DFT results

| Crystal | Space group | System | Theory | Remark | Result |
|---|---|---|---|---|---|
| LiAg2Cl6 | P21/c | - | r²SCAN+rVV10 | - | field gradient Vzz (Li) 0.17 ×10²¹ V/m²; field gradient's asymmetry (Li) 0.16; quadrupole coupling size (Li) 0.164 MHz; highest NQR line (Li) 0.082 MHz; field gradient Vzz (Ag) -9.27 ×10²¹ V/m²; field gradient's asymmetry (Ag) 0.09 |
| C17H6F4I2N2O | P-1 | - | r²SCAN+rVV10 | - | nearest neighbours (C–H) 1.08 Å; nearest neighbours (C–O) 1.22 Å; nearest neighbours (C–N) 1.32 Å; nearest neighbours (C–F) 1.33 Å; nearest neighbours (C–C) 1.38 Å; nearest neighbours (C–I) 2.08 Å |
| Ba2YGaTe5 | Cmc21 | at 300 K | r²SCAN+rVV10 | - | lattice thermal conductivity (a) 2.6 W/(m K); lattice thermal conductivity (b) 0.64 W/(m K); lattice thermal conductivity (c) 0.92 W/(m K) |
| LiSr3FeO6 | R-3c | - | HSE06 hybrid DFT | - | computed least direct gap 2.81 eV |
| Sr8PdN4 | R-3m | - | r²SCAN+rVV10 | - | electrons per atom (filled shells, Pd 4d) 9.8; band centre from the Fermi level (filled shells, Pd 4d) -2.32 eV; electrons per atom (filled shells, N 2p) 4.8; band centre from the Fermi level (filled shells, N 2p) -1.41 eV |
| ilmenite-type ZnTiO3 | R-3 | O 1s | HSE06 hybrid DFT | - | binding energy from the valence band top 526.43 eV |
| Cu4Zr7S16 | R3m | Cu_Zr, site 9b at 0.17 0.83 0.89 | HSE06 hybrid DFT | further charges may be stable | transition level above valence band (-1/-2) 0.77 eV; transition level below conduction band (-1/-2) 0.32 eV |
| CrMoRu6 | P-6m2 | +3% uniaxial strain along [11-20] | DFT (PBEsol) | - | volume 14 Å³ per atom |
| HfCoGe | P4/nmm | neutral Vac_Ge, 24-atom cell, from the pure elements | TPSS | doubtful: it includes the strain energy of another functional's geometry | formation energy 3.6 eV |
| Y2PtSi3 | Imm2 | - | r2SCAN meta-GGA | - | colour CIELAB (L*) 74; colour CIELAB (a*) -1; colour CIELAB (b*) -1; colour CIELAB (C*) 1 |
| Ca3Ni4Si2 | C2/m | - | r2SCAN meta-GGA | - | plasma frequency 4.09 eV; rms Fermi velocity 4.96 ×10⁵ m/s; resistivity times mean free path 16.3 ×10⁻¹⁶ Ω m²; lowest plasma frequency 1.50 eV; highest plasma frequency 6.22 eV; resistivity times mean free path along best axis 8.10 ×10⁻¹⁶ Ω m² |
| GeRuS | Pmn21 | at 600 K | r2SCAN meta-GGA | - | lattice thermal conductivity 9.6 W/(m K); isotopically pure lattice thermal conductivity 10 W/(m K); lattice thermal conductivity in 100 nm grains 6.8 W/(m K); lattice thermal diffusivity 3.8 mm²/s; isochoric heat capacity 2.52 MJ/(m³ K); heat capacity weighted anharmonic linewidth percent of frequency 1.0 |